Crystal & Space group & Theory & Result \\
\hline
strontium lead manganese oxide (Sr$_3$PbMn$_4$O$_{12}$) & Im-3m, no. 229 & r2SCAN+U & conventional cell volume 441.6 Å³; number of atoms in the cell 40; volume per atom 11.04 Å³ \\
mercury antimonide (HgSb$_2$) & P-3m1, no. 164 & PET-OMat-S (machine-learned potential) & cell volume 94.78 Å³; number of atoms in the cell 3 \\
CaCs$_2$H$_2$Cl$_2$ & P4/mmm, no. 123 & DFT-LDA & unit-cell volume 199.5 Å³; number of atoms in the cell 7 \\
Co1 Ni1 Pt1 Si6 & No. 107 & SCAN & conventional cell volume 244.1 Å³; number of formula units Z 2 \\